Simulation summary

- Cs5AmO6 (cesium americium oxide) (C2/m): r2SCAN shifted to the HSE06 gap theoretical absorption edge offset above E_g 0.09 eV, photon energy hν at the 10 per micron onset of direct absorption 2.91 eV, linear absorption coefficient (direct transitions, 589 nm) 2.2 per μm, η_max of an ideal 0.5 μm thick solar cell (direct transitions only) 8.2 %
- Ac3Pa2N5S2 (I4/mmm): r2SCAN shifted to the HSE06 gap+SOC theoretical absorption edge offset above E_g 1.41 eV, photon energy hν at the 10 per micron onset of direct absorption 3.95 eV, linear absorption coefficient (direct transitions, 589 nm) 0.063 per μm, η_max of an ideal 0.5 μm thick solar cell (direct transitions only) 5.8 %